Calculations on CrPt<sub>5</sub> in P4/mmm (+1% (001) biaxial strain, out-of-plane dimension fixed) with LDA (remark: doubtful) yield a magnetic moment of 0.00 Bohr magnetons per atom. Calculations on La4Rh2Br3 in P-3m1 with r2SCAN+D4 yield a magnetic moment of 0.00 Bohr magnetons per atom. Calculations on manganese distannide in I4/mcm with r2SCAN yield a magnetic moment of 1.14 Bohr magnetons per atom. With HISS, we obtain for C<sub>4</sub>H<sub>14</sub>Br<sub>2</sub>CoN<sub>2</sub>O<sub>6</sub> in P2<sub>1</sub>/c (keeping the C<sub>4</sub>H<sub>14</sub>Cl<sub>2</sub>CoN<sub>2</sub>O<sub>6</sub> lattice) a magnetic moment of 0.10 Bohr magnetons per atom. With r2SCAN, we obtain for Cu2In3 in P-3m1 a magnetic moment of 0.00 Bohr magnetons per atom. Calculations on CaZnOSe in P63mc with r2SCAN yield a magnetic moment of 0.00 Bohr magnetons per atom. With r2SCAN, we obtain for PuZn<sub>2</sub> in Fd-3m a magnetic moment of 0.00 Bohr magnetons per atom. With WC, we obtain for Li<sub>2</sub>CoCrO<sub>4</sub> in C2/m a magnetic moment of 0.00 Bohr magnetons per atom.